Formula & Space group & Case & Functional & Remark & Result \\
\hline
In$_2$ZnS$_2$Te$_2$ & P1, No. 1 & - & PBEsol & - & formation energy -0.47 eV per atom \\
Nb$_2$Li$_8$O$_9$ & P$\bar{1}$, No. 2 & v$_{\mathrm{O}}$, site 2i at 0.42 0.36 0.06 & r2SCAN with HSE06 band edges & further charges may be stable & transition level above valence band (+2/+1) 3.73 eV; transition level above valence band (+1/0) 4.29 eV \\
BaAu2In & Pnma & - & r²SCAN & - & states at Fermi level with spin-orbit coupling 0.29 per eV per atom \\
Pt$_2$Y$_6$Te$_3$S & C2/m, No. 12 & - & r2SCAN+rVV10 & - & unscreened plasma energy of free electrons 1.93 eV; least unscreened plasma energy over polarisations 1.69 eV; lowest plasmon 15.11 eV; sunlight absorbed by an opaque piece 61 %; daylight through a 10 nm film 54 %; width of hyperbolic range 0.00 eV \\
Na2LiSrBr5 & Cmc21 & - & r2SCAN+rVV10 shifted to the HSE06 gap & - & refractive index at long wavelengths 1.71; electronic permittivity 2.93; refractive index at 589 nm 1.74; birefringence at long wavelengths 0.006; birefringence at 589 nm 0.006; Abbe number 35 \\
KrF$_2$ & I4/mmm, No. 139 & at 4 GPa & HSEsol+SOC & - & calculated smallest direct gap 4.828 eV \\
RhAg$_2$Cl$_6$ & R$\bar{3}$, No. 148 & - & LDA & without LO-TO splitting & highest zone-center phonon 342 cm⁻¹ \\
ZnAg$_2$SiSe$_3$S & Cm, No. 8 & - & HSE06 & - & magnetic moment 0.00 μB per atom \\
GaSc$_2$P & Cmcm, No. 63 & +1% biaxial strain in the (001) plane & PBEsol & - & lowest optical phonon at the zone centre (negative if imaginary) 78.41 cm⁻¹ \\
IrNi$_{14}$Fe & Amm2, No. 38 & - & r²SCAN & - & mean Bader charge (Fe) 0.59 e; mean Bader charge (Ni) 0.01 e; mean Bader charge (Ir) -0.69 e \\
Cd$_3$CeAs$_3$ & Cmcm, No. 63 & - & r2SCAN+rVV10 shifted to the HSE06 gap & - & refractive index at long wavelengths 3.53; electronic permittivity 12.4; refractive index at 589 nm 4.43; birefringence at long wavelengths 0.232; birefringence at 589 nm 0.071; onset of direct absorption at 1 per μm 1.18 eV \\
C18H16N2 & P-1 & - & r2SCAN+rVV10 & - & distance to the next valence band 0.06 eV \\
Rb$_3$CsTeHI & Imm2, No. 44 & - & r²SCAN & - & formation energy -1.11 eV per atom \\
CoYO$_3$ & Pnma, No. 62 & v$_{\mathrm{Y}}$ & r2SCAN with HSE06 band edges & further charges may be stable & transition level above valence band (+1/0) 1.64 eV; transition level below conduction band (+1/0) 1.53 eV \\
GdSbTe$_3$ & R3m, No. 160 & - & r2SCAN+rVV10 & without scattering by spins & lattice thermal conductivity along a at 300 K by the Boltzmann equation in r2SCAN 2.77 W/(m K); lattice thermal conductivity along b at 300 K by the Boltzmann equation in r2SCAN 2.77 W/(m K); lattice thermal conductivity along c at 300 K by the Boltzmann equation in r2SCAN 0.97 W/(m K); mean lattice thermal conductivity with one isotope of each element at 300 K by the Boltzmann equation in r2SCAN 2.19 W/(m K); lattice thermal conductivity in its best direction at 300 K by the Boltzmann equation in r2SCAN 2.77 W/(m K) \\
InAl2P2As & I-4m2 & - & MS2 & - & hole mass (harmonic mean over directions) 0.299 m_e \\